Calculated properties

SevenNet-l3i5 (machine-learned potential) predicts that TaMoC2 in P-6m2 (remark: without LO-TO splitting) has an ω_max(Γ) of 641 cm-1.
DFT-r2SCAN gives the point defect Nb_V in A15 V3Si in Pm-3n (1 in 24) a substitutional energy of 0.38 eV.